Simulation summary

CaNaRbH4 in I4mm by r²SCAN => cell volume V 264.6 Å³, number of atoms in the cell 14, volume per atom 18.90 Å³
In3BP4 in Imm2 by PET-MAD-S 1.6 (machine-learned potential) => volume of the unit cell 365.0 Å³, number of atoms in the cell 16, volume per atom 22.82 Å³
Ir3Mg2Sb in P-3m1 by PET-MAD-S 1.6 (machine-learned potential) => cell volume 92.03 Å³, number of atoms in the cell 6
Cs4RbI3Br2 in P4/mmm by GGA-PBEsol => unit-cell volume 419.4 Å³, number of formula units Z 1, volume per atom 41.94 Å³
PbHgMn2 in P4/mmm by GGA-PBE (remark: not the ground state) => unit-cell volume (Z = 1) 80.81 Å³
Ge9C in R3m by HSE => cell volume V (hexagonal axes) 622.6 Å³, number of atoms in the cell 30, volume per atom 20.75 Å³
CuAuPtSc in Pmmm by r²SCAN => unit-cell volume 63.85 Å³, number of formula units Z 1
In8As3Sb5 in C222 by GGA-PBEsol => volume of the unit cell 801.5 Å³, number of atoms in the cell 32, volume per atom 25.05 Å³
Mg2CdZnTe4 in I-42m by HSE => volume of the conventional unit cell 1051 Å³, number of formula units Z 4
Pb4SSe2Te in I-42m by PET-MAD-S 1.6 (machine-learned potential) => cell volume 646.2 Å³, number of formula units Z 2
TiMnCl5 in C2/m by r²SCAN+U => volume of the conventional unit cell (28 atoms) 707.3 Å³
GaCo6Ta in P4/mmm by GGA-PBEsol => unit-cell volume 90.55 Å³, number of formula units Z 1, volume per atom 11.32 Å³
Ba7BiS5 in Cmcm by r²SCAN+rVV10 => unit cell volume 1864 Å³, number of atoms in the cell 52
Mo5NbTi2 in I4/mmm by r²SCAN => unit cell volume 254.3 Å³, number of atoms in the cell 16
Ag3Pd2Mg in P6/mmm by HSEsol => unit cell volume 109.3 Å³, number of atoms in the cell 6
InAg40Sb7S32 in Cm by r²SCANh => conventional cell volume 3438 Å³, number of formula units Z 2